{"formula": "Hf2ZrNiPd3As4", "sg": "Pm", "xc": "r²SCAN", "Hf 5d partial density of states at the Fermi level per eV per Hf atom": 0.19, "Zr 4d partial density of states at the Fermi level per eV per Zr atom": 0.15, "Ni 3d partial density of states at the Fermi level per eV per Ni atom": 0.11, "Pd 4d partial density of states at the Fermi level per eV per Pd atom": 0.057, "As 4s partial density of states at the Fermi level per eV per As atom": 0.004, "As 4p partial density of states at the Fermi level per eV per As atom": 0.049}
{"formula": "Ca3 Y1", "sg": "P-6m2", "xc": "r²SCAN", "Bader partial charge averaged over Y sites [e]": -1.39}
{"formula": "Cr5SnS8", "sg": "Cm", "case": "119Sn Mössbauer spectrum", "xc": "r²SCAN", "tin isomer shift referenced to SnO2 or CaSnO3 [mm/s]": 3.59, "Sn quadrupole splitting [mm/s]": 2.03, "zz component of the Sn electric-field-gradient tensor in its principal axis system [×10²¹ V/m²]": -22.7, "η of the EFG at Sn": 0.71}
{"formula": "La4BiTeS2", "sg": "Imma", "xc": "r2SCAN+rVV10", "formation energy per atom [eV atom⁻¹]": -1.99}
{"formula": "Al2 Se5 Zn2", "sg": "P-3m1", "xc": "PBEsol+D3(BJ)", "arithmetic mean of the Voigt and Reuss shear moduli [GPa]": 24.54, "modulus of elasticity (Hill average) [GPa]": 63.57, "elastic stiffness constant C11 [GPa]": 106.3, "elastic stiffness constant C12 [GPa]": 43.71, "elastic stiffness constant C13 [GPa]": 23.52}
{"formula": "pyrochlore In2Ir2O7", "xc": "HSE", "calculated smallest direct gap [eV]": 0.98}
{"formula": "Mo5 Nb6 Pd1", "sg": "Immm", "xc": "r²SCAN", "elastic shear modulus [GPa]": 86.3, "Young's modulus E [GPa]": 229, "Poisson's ratio σ": 0.33, "crystal density [g/cm³]": 9.50, "incompressibility K [GPa]": 220, "universal anisotropy factor AU": 0.45}
{"formula": "Ca1 Si23", "sg": "Pm-3n", "xc": "r²SCAN", "electronic density of states at the Fermi level N(EF) [per eV per atom]": 0.24}
{"formula": "Cl5 Li1 Mg1 Tl2", "sg": "Cmc2_1", "xc": "r2SCAN+rVV10", "shortest Li–Cl distance [angstrom]": 2.28, "shortest Mg–Cl distance [angstrom]": 2.46, "shortest Tl–Cl distance [angstrom]": 3.05}
{"formula": "C4 Hf2 Ta1 W1", "sg": "C2/m", "xc": "r²SCAN", "mean atomic volume [Å3/atom]": 11.5}
{"formula": "Bi1 O6 Pt2", "sg": "P-31m", "xc": "r²SCAN", "DOS at EF with SOC [per eV per atom]": 0.29}
{"formula": "rhombohedral Ba3W2O9 (11-20)/orthorhombic BaSiO3 (001) stack", "xc": "r2SCAN+rVV10 with HSE06 band edges", "valence band step from BaSiO3 to Ba3W2O9 [eV]": 0.171, "conduction band step from BaSiO3 to Ba3W2O9 [eV]": -1.37}